We ran DFT (r2SCAN) on Hf<sub>3</sub>Mn<sub>4</sub>Ta (P4/mmm) and found that its computed energy gap is 0.00 eV.

We ran hybrid DFT (HSE06) on ZnHfN2 (R-3m) and found that its computed energy gap is 2.25 eV.

When Al<sub>2</sub>Bi<sub>2</sub>Cd<sub>3</sub>Te<sub>3</sub> (R3m) is calculated with hybrid DFT (HSE06), the computed energy gap is 0.67 eV.

We ran hybrid DFT (HSE06) on Mg(NO3)2·2H2O (P21/c) and found that its computed energy gap is 5.55 eV.

We ran rMS-RPBEl on ordered LiMg<sub>0.5</sub>Zn<sub>0.5</sub>N (R3m) (+4.5% shear deformation between [11-20] and [1-100]) and found that its computed energy gap is 1.27 eV.

We ran G0W0 with spin-orbit coupling on In3AsS3 (Cm) and found that its computed energy gap is 1.50 eV.

As measured, O3TiZn (R-3) has a band gap of 3.1 eV. We ran GW (G0W0@r2SCAN) on hexagonal O<sub>3</sub>TiZn and found that its computed energy gap is 5.06 eV.

We ran r2SCAN+rVV10 on KNa5I6 (C2/m) and found that its computed energy gap is 4.40 eV.